DFT results

At the strained cells' levels (r2SCAN, without spin-orbit coupling) level, Zn3TeSe2 [Cc] shows a DP constant for holes of 2.3 eV.
At the strained cells' levels (r2SCAN, without spin-orbit coupling) level, Cu2MgSiSe4 [Pmn2_1] shows a DP constant for holes of 0.9 eV.
At the strained cells' levels (r2SCAN, without spin-orbit coupling) level, ZrAuIn [F-43m] (temperature: 900, bands: hse06, carriers: holes, doping: 19) shows a DP constant for holes of 1.3 eV.